{"compound": "Nb-Co-Ni compound Nb₂CoNi₃", "space_group": "P6₃/mmc", "method": "r²SCAN", "mean Bader basin volume (Nb) [Å³]": 14.2, "mean Bader basin volume (Co) [Å³]": 12.1, "mean Bader basin volume (Ni) [Å³]": 12.1}